Calculated properties

r2SCAN predicts that interstitial O at the type-A NiSi2(111)/Si(111) interface (0.49×10¹⁴ cm⁻²) (remark: an idealized interface; this method failed its lab check) has a segregation energy (from the interior of Si) of 0.08 eV, a segregation energy (from the interior of NiSi2) of -1.41 eV and a shift of the electron barrier (doped less clean) of 0.02 eV.
r²SCAN+rVV10 gives Ba2GeTe3 (C2/c) a density of 5.22 g/cm³.
r²SCAN+U gives Sr2Ni(SeO3)3 (P-1) an elastic constant (C24) of 6.3 GPa, an elastic constant (C25) of -1.5 GPa, an elastic constant (C26) of 3.7 GPa, an elastic constant (C34) of 1.8 GPa, an elastic constant (C35) of 2.4 GPa and an elastic constant (C36) of -4.4 GPa.
r²SCAN+rVV10 gives Pm-3m YZn(110) on F-43m AlSb(110) (remark: this method failed a lab check: work of separation) a work of separation of 1.82 J/m².
r2SCAN gives NaCuTiTeSe2 (P21/m) a formation energy of -0.99 eV/atom.
vdW-DF-cx gives BiScOS2 (P4/nmm) a volume of 19.1 Å³/atom.
r2SCAN predicts that VFeP (P21/m) has a formation energy of -0.69 eV/atom.
r2SCAN predicts that TiIr2Al8 (Immm) has a reflectance (450 nm) of 49 %, a reflectance (550 nm) of 45 %, a reflectance (633 nm) of 51 % and a reflectance (650 nm) of 52 %.